Computed values

Q: What does r²SCAN with HSE06 band edges give for interstitial Ge in K2NiF4-type Ca2GeO4 (space group I4/mmm) (in the growth that favours it most)?
A: The formation energy at the VBM for charge state +4 is -4.83 eV, the formation energy at the VBM for charge state +3 is -1.87 eV, the formation energy at the VBM for charge state +2 is -0.04 eV, the formation energy at the VBM for charge state 0 is 6.55 eV and the formation energy at the VBM for charge state -1 is 10.12 eV.

Q: What does r²SCAN with HSE06 band edges give for substitutional nitrogen on the oxygen site in SrSiO3 (space group P-1, no. 2) (2i site at (0.44, 0.69, 0.86), under the growth conditions most favorable for the defect)?
A: The formation energy at the VBM for charge state +1 is 1.71 eV, the formation energy at the VBM for charge state 0 is 2.05 eV and the formation energy at the VBM for charge state -1 is 4.55 eV.

Task: estimate the r²SCAN with HSE06 band edges result for substitutional nitrogen on the oxygen site in dysprosium oxide Dy2O3 (space group P-3m1, no. 164) (at (0, 0, 0) on Wyckoff site 1a, growth optimized to form this defect).
Answer: formation energy at the VBM for charge state +2 -1.31 eV, formation energy at the VBM for charge state 0 1.72 eV and formation energy at the VBM for charge state -1 3.81 eV

Task: estimate the r²SCAN with HSE06 band edges result for the beryllium self-interstitial in zinc beryllium sulfide ZnBe2S3 (space group Fdd2, no. 43) (defect formation energy minimized over growth conditions).
Answer: formation energy at the VBM for charge state +2 -1.40 eV, formation energy at the VBM for charge state +1 1.83 eV, formation energy at the VBM for charge state 0 5.27 eV, formation energy at the VBM for charge state -1 8.84 eV and formation energy at the VBM for charge state -2 12.43 eV

Task: estimate the r²SCAN with HSE06 band edges result for a vacancy on the sulfur sublattice in Ca(SCN)2 (space group C2/c, no. 15) (equilibrated with the crystal's decomposition phases) (remark: further charges may be stable).
Answer: formation energy at the VBM for charge state 0 1.49 eV

Q: What does r²SCAN+rVV10 with HSE06 band edges give for Fe on Sn's site in 2H-SnS2 (space group P-3m1) (in the growth that favours it most) (remark: further charges may be stable)?
A: The formation energy at the VBM for charge state -2 is 5.00 eV.

Task: estimate the r²SCAN with HSE06 band edges result for a sodium interstitial in monoclinic Ga2O3 (defect formation energy minimized over growth conditions).
Answer: formation energy at the VBM for charge state +1 -0.52 eV and formation energy at the VBM for charge state 0 3.63 eV

Q: What does r²SCAN with HSE06 band edges give for a vacancy on the silver sublattice in silver indium sulfide AgInS2 (space group R-3m, no. 166) (defect formation energy minimized over growth conditions)?
A: The formation energy at the VBM for charge state +1 is 1.05 eV, the formation energy at the VBM for charge state 0 is 0.69 eV and the formation energy at the VBM for charge state -1 is 0.72 eV.

Task: estimate the r²SCAN+rVV10 with HSE06 band edges result for Er on W's site in WMoS4 (space group P-6m2) (in the growth that favours it most) (remark: further charges may be stable).
Answer: formation energy at the VBM for charge state 0 4.15 eV and formation energy at the VBM for charge state -1 4.24 eV

Task: estimate the r²SCAN+rVV10 with HSE06 band edges result for a selenium-on-silicon antisite defect in SiSe2 (space group I-42d, no. 122) (defect formation energy minimized over growth conditions).
Answer: formation energy at the VBM for charge state -4 12.41 eV

Task: estimate the r²SCAN with HSE06 band edges result for substitutional magnesium on the lanthanum site in lanthanum copper sulfide LaCuS2 (space group P21/c, no. 14) (defect formation energy minimized over growth conditions).
Answer: formation energy at the VBM for charge state +1 1.43 eV and formation energy at the VBM for charge state -1 1.91 eV

Task: estimate the r²SCAN with HSE06 band edges result for substitutional indium on the tin site in antifluorite Mg2Sn (space group Fm-3m, no. 225) (defect formation energy minimized over growth conditions) (remark: further charges may be stable).
Answer: formation energy at the VBM for charge state -1 0.37 eV